Calculated properties

zincblende CdS, (001) plane strained biaxially by +3%
functional: PET-OMAD-S (machine-learned potential)
energy relative to the unstrained cell: 5.999 meV/atom
mean in-plane stress, positive in tension: 1.331 GPa